| compound | space group | functional | result |
|---|---|---|---|
| Sc₄Ir₂PdZn | R3̄m, #166 | DFT (r2SCAN) | volume of the unit cell (hexagonal axes) 413.8 Å³; number of atoms in the cell 24 |
| CaPdAu₄ | Amm2, #38 | DFT-PBEsol | unit cell volume 235.1 Å³; number of formula units Z 2 |
| Zn2CdTe3 | Cmc21 | r2SCAN+rVV10 | cell volume 722.8 Å³; number of formula units Z 4 |
| Be₂SiC₂ | P6₃mc, #186 | r2SCANh | unit-cell volume 83.60 Å³; number of formula units Z 2; volume per atom 8.360 Å³ |
| SrRhAs | P6₃/mmc, #194 | GAM | unit cell volume 145.4 Å³; number of formula units Z 2; volume per atom 24.24 Å³ |
| In2GaAsP2 | I-4m2 | DFT (LDA) | volume of the unit cell (12 atoms) 287.1 Å³; volume per atom 23.92 Å³ |
| AgAuSn | I4mm | SevenNet-0 (machine-learned potential) | cell volume 123.6 Å³; number of formula units Z 2 |
| MgTaPt2 | Fm-3m | hybrid DFT (HSE06) | volume of the conventional unit cell 259.8 Å³; number of formula units Z 4 |
| Ag₅CuF₈ | Cm, #8 | r2SCAN+U | volume of the conventional unit cell (28 atoms) 383.9 Å³ |
| CrTi₂NbN₄ | P2/m, #10 | DFT-PBEsol | cell volume V (Z = 1) 75.13 Å³ |
| full-Heusler Ba₂AuSb | - | DFT-PBEsol | cell volume V 534.9 Å³; number of atoms in the cell 16 |
| RhCu | Amm2 | DFT-PBEsol | volume of the unit cell 151.4 Å³; number of formula units Z 6; volume per atom 12.61 Å³ |
| Ag₂HgSnSe₂S₂ | C2, #5 | r2SCAN+rVV10 | conventional cell volume 411.7 Å³; number of atoms in the cell 16 |
| PbSi₅Ge₃C₃ | Cm, #8 | PET-MAD-S 1.6 (machine-learned potential) | volume of the conventional unit cell 399.3 Å³; number of atoms in the cell 24 |
| AlBAs2 | P-4m2 | DFT-PBE | volume of the conventional unit cell (4 atoms) 74.15 Å³ |
| Ti₂BN | Cmcm, #63 | DFT-PBEsol | volume of the conventional unit cell (Z = 4) 158.5 Å³; volume per atom 9.906 Å³ |